Calculated properties

GdAl2 in P6/mmm / PBE / total spin moment 0.00 μB per formula unit
Ru4FeGa5 in P4/mmm / N12 (remark: another spin order may be lower) / magnetic moment 1.10 μB per formula unit
AgAlSi2As4 in I-4, #82 / r2SCAN / net moment 0.00 μB/formula unit
V3Te4 in C2/m, #12 / r2SCAN / magnetic moment per formula unit 7.01 μB
ScMnPt2 in I4/mmm, #139 / PBEsol / net moment 4.20 μB/formula unit
AlHF2 in Ima2, #46 / r2SCAN / magnetic moment per formula unit 0.00 μB
LaTe3 in Cmcm / r2SCAN+rVV10 / net magnetic moment 0.00 μB per formula unit
ZnGeP2 in Pmc21, #26 / r2SCAN / total spin moment 0.00 μB/formula unit
HfTaTi2O8 in C2/m, #12 / r2SCAN (remark: another spin order may be lower) / total magnetic moment 1.00 μB per formula unit
Cu2CdO3 in Pmmn, #59 / r2SCAN+U / net moment per formula unit 0.00 μB
MgCuAs in Pnma, #62 / PBEsol / total magnetic moment 0.00 μB per formula unit
V2Si4O11 in P-1, #2 / r2SCAN+U / total magnetic moment 0.00 μB per formula unit